Simulation summary

[r2SCAN+rVV10] lithium monoboride (LiB) in P63/mmc: unit-cell volume (4 atoms) = 43.00 Å³